DFT results

## cubic RuCu2Al [#225]
r2SCAN+SOC results
electronic density of states near the Fermi level (within about 0.2 eV): 0.585 states/eV per atom
average electron speed at the Fermi level: 3.841 10⁵ m/s